Simulation summary

We ran r2SCAN on Cd2ZnSeSTe (space group Imm2) and found that its volume of the conventional unit cell (12 atoms) is 328.3 Å³ and its volume per atom is 27.36 Å³.
We ran HSEsol on TiPo3O8 (space group Ia-3) and found that its volume of the conventional unit cell (96 atoms) is 1235 Å³ and its volume per atom is 12.86 Å³.
When tetragonal Ti5NbIr2 (space group #115) is calculated with r2SCAN, the volume of the conventional unit cell is 126.9 Å³ and the number of formula units Z is 1.
We ran r2SCAN on monoclinic NbRh4Ga3 (space group #11) and found that its volume of the conventional unit cell is 227.4 Å³ and its number of formula units Z is 2.
When trigonal Sb2As (space group #164) is calculated with r2SCAN, the volume of the conventional unit cell (6 atoms) is 170.0 Å³ and the volume per atom is 28.33 Å³.
When Sn3Sb4 (space group P63/m) is calculated with PBEsol, the volume of the conventional unit cell is 386.8 Å³ and the number of atoms in the cell is 14.
We ran PET-MAD-S 1.6 (machine-learned potential) on monoclinic Pd2Au8Al (space group #12) and found that its volume of the conventional unit cell (22 atoms) is 371.7 Å³.
We ran HSEsol on tetragonal Mg2HfIn (space group #123) and found that its volume of the conventional unit cell (4 atoms) is 82.46 Å³.
We ran r2SCAN on orthorhombic MnFe2Pt5 (space group #65) and found that its volume of the conventional unit cell (Z = 2) is 232.0 Å³ and its volume per atom is 14.50 Å³.
When InAgO (space group P4/mmm) is calculated with r2SCAN, the volume of the conventional unit cell is 52.27 Å³, the number of formula units Z is 1 and the volume per atom is 17.42 Å³.
When tetragonal In2Ga2AlAs5 (space group #119) is calculated with PET-OMAD-S (machine-learned potential), the volume of the conventional unit cell (20 atoms) is 497.3 Å³ and the volume per atom is 24.87 Å³.
We ran r2SCAN+rVV10 on tetragonal Cu6Pd3Te5 (space group #139) and found that its volume of the conventional unit cell is 519.1 Å³ and its number of atoms in the cell is 28.